{"formula": "Sc4AsTeSeS", "sg": "Imma, orthorhombic", "case": "Imma configuration, 50% heteroatomic pairs", "xc": "HSE06", "remark": "doubtful: it includes the strain energy of another functional's geometry", "energy relative to the P2/m ordering [meV atom⁻¹]": 1.478}